compound, space group, functional, result
Ni3Rh2Ir2, C2/m, r2SCAN meta-GGA, Rh spin moment magnitude (with SOC) 0.30 μB; Ir spin moment magnitude (with SOC) 0.22 μB; net μ_spin (SOC) 2.63 μB per formula unit
EuIn2Sn, P4/mmm, r2SCAN meta-GGA, Eu spin moment magnitude (with SOC) 6.79 μB
AcFeSbO₆, "P3̄1c, #163", r²SCAN+U, Fe spin moment magnitude (with SOC) 3.40 μB; net μ_spin (SOC) 4.00 μB per formula unit
Co₄Rh₃Ir₂, "C2/m, #12", r2SCAN meta-GGA, Co spin moment magnitude (with SOC) 2.13 μB
Y₂Cu(SO₄)₂(TeO₃)₂, "P1̄, #2", r2SCAN meta-GGA, Cu spin moment magnitude (with SOC) 0.69 μB
hexagonal MnPtGa, P63/mmc, r2SCAN meta-GGA, Mn spin moment magnitude (with SOC) 4.02 μB; net μ_spin (SOC) 4.01 μB per formula unit
Ni₂TeO₆, "P4₂/mnm, #136", r²SCAN+U, Ni spin moment magnitude (with SOC) 1.20 μB; net μ_spin (SOC) 2.00 μB per formula unit
Rb₂Np₃O₈(TeO₃)₂, "P1̄, #2", r2SCAN meta-GGA, Np spin moment magnitude (with SOC) 0.74 μB
BiFeOTe₂, "P1, #1", r2SCAN meta-GGA, Fe spin moment magnitude (with SOC) 3.09 μB